Within r2SCAN+rVV10 with HSE06 band edges, cubic niobium(110) on orthorhombic bismuth tantalate (010) (remark: this method failed a lab check: a barrier's change between two metals on one substrate) is found to have an E_c − E_F at the interface of 0.620 eV and an E_F − E_v at the interface of 3.59 eV.
The point defect P_Ag (q = 0) in a sheet of Ag2CdP2S6 (33-atom supercell) was studied in HSE06, where its geometric thickness (center to center of the outermost atoms) equals 3.632 angstrom, its average outward relaxation of the first-neighbor shell around the defect equals 0.043 angstrom and its maximum atomic displacement in the host lattice equals 0.733 angstrom.
Na4GeO4 (P-1) (at 300 K) was studied in r²SCAN, where its 50% thermal conductivity accumulation frequency equals 62 1/cm and its 90% thermal conductivity accumulation frequency equals 168 1/cm.
Within r²SCAN, Zr3Si (Pnma) is found to have an EFG V_zz (Si) of 1.25 ×10²¹ V/m² and a Si quadrupolar asymmetry parameter η_Q of 0.19.
Within r2SCAN+rVV10, C6H8AgBrN2 (P21/c) is found to have an incompressibility of 16 GPa.
GdOH (R-3m) ((0001)-plane biaxial strain: +1.5%) was studied in HSE06, where its net spin moment equals 2.33 μB/atom.
Cu4SnAs10 (R3m) was studied in r²SCAN, where its calculated band gap equals 0.19 eV.
Within r²SCAN, Ni6AlSi (P4/mmm) is found to have a Ni 3d contribution to N(E_F) in states per eV per Ni atom of 0.71, an Al 3p contribution to N(E_F) in states per eV per Al atom of 0.19 and a Si 3p contribution to N(E_F) in states per eV per Si atom of 0.21.
Within GW (G0W0 from r2SCAN), magnesium orthovanadate (Mg3V2O8) (Cmce) is found to have a calculated lowest direct bandgap of 5.87 eV, a quasiparticle renormalization factor Z at the VBM of 0.75 and a Z_CBM of 0.75. Measurements on it find an optical gap of 3.85 eV (fundamental absorption boundary, optical absorption).
Within r²SCAN, Rb3CaZn2F9 (P-3m1) is found to have an elastic stiffness C11 of 118 GPa, an elastic stiffness C12 of 48.2 GPa, an elastic stiffness C13 of 50.2 GPa, an elastic stiffness C33 of 113 GPa, an elastic stiffness C44 of 38.0 GPa and an elastic stiffness C14 of -3.1 GPa.
D022 VNi3 was studied in r²SCAN, where its incompressibility equals 241 GPa.
Within r²SCAN, PtRh2Zn (Cmmm) is found to have a wavenumber of the lowest-lying optical phonon at the Brillouin zone centre (negative if imaginary) of 70.80 1/cm.
MgZn3O4 (Pmn21) (300 K) was studied in r²SCAN, where its cubic anharmonic force as a percentage of the harmonic force at classical thermal displacements equals 21, its four-phonon scattering as a percentage of all scattering of heat-carrying phonons equals 8 and its percentage contribution of tunneling to thermal conductivity equals 1.
La2Fe2Ge2N (C2/m) was studied in r²SCAN, where its nearest-neighbour bond length d(Fe–N) equals 1.85 angstrom, its nearest-neighbour bond length d(Fe–Ge) equals 2.45 angstrom and its nearest-neighbour bond length d(La–N) equals 2.70 angstrom.
HfAlON glass (29.4 at.% Hf, 6.5 at.% Al, 55.1 at.% O and 9 at.% N) was studied in r2SCAN+rVV10 (remark: a learned potential made the glass; this method failed its lab check; its conductivities tend to be low), where its thermal conductivity (Allen-Feldman, 100 K) equals 0.381 W/m·K, its thermal conductivity (Allen-Feldman, 150 K) equals 0.532 W/m·K, its thermal conductivity (Allen-Feldman, 200 K) equals 0.651 W/m·K, its thermal conductivity (Allen-Feldman, 250 K) equals 0.741 W/m·K, its thermal conductivity (Allen-Feldman, 400 K) equals 0.892 W/m·K and its thermal conductivity (Allen-Feldman, 500 K) equals 0.940 W/m·K.
GeTeS (P21/c) was studied in r2SCAN+rVV10, where its density equals 4.21 g/cc, its decomposition energy ΔE_d (compound minus competing phases) equals 22 meV per atom and its cohesive energy E_c equals 3.41 eV per atom. In the lab, GeTeS (β) shows a density of 4.7 g/cm³ (after shock compression).